Computed values

r2SCAN+U gives KMg2FeAlSi3O12 in P1 a number of electrons in occupied 3p states per Si atom of 0.9, an occupied Si 3p band centre relative to the VBM of -5.15 eV, a number of electrons in occupied 2p states per O atom of 5.2 and an occupied O 2p band centre relative to the VBM of -2.95 eV.

r2SCAN gives CdPH in Ama2 an a-axis hole mass m_h,a of 0.14 mₑ, a hole eff. mass (b direction) of 1.1 mₑ and a hole effective mass along the c axis of 1.1 mₑ.

r2SCAN predicts that the vanadium chromium indium carbide V3CrIn2C2 in P3m1 has a normalized volume derivative of the magnetic moment, (V/M)(dM/dV) of 3.50 and a B of 138 GPa.

SevenNet-0 (machine-learned potential) gives intermetallic CuAu2PdIn in P3m1 a B_0 of 105 GPa.

r2SCAN+rVV10 predicts that PtAsBr in P42/mmc has an ε″ (interband, 3 eV) of 9.1 and an ε″ (interband, 5 eV) of 6.5.

r2SCAN+U predicts that GaTaVO6 in P42nm has an energy above the hull (EAH) of 23 meV/atom, a density ρ of 7.00 g cm⁻³ and a heat of formation with spin-orbit effects included of -2.655 eV per atom.

PBE predicts that hexagonal Pd2Ge has a net spin moment of 0.00 μ_B/atom.

r2SCAN+rVV10 predicts that C18H16N2 in P21/c has a V_zz(N) of -6.81 ×10²¹ V/m², a N quadrupolar asymmetry parameter η_Q of 0.10, a N quadrupolar coupling magnitude of 3.37 MHz and a maximum nitrogen nuclear quadrupole resonance (NQR) frequency of 2.61 MHz.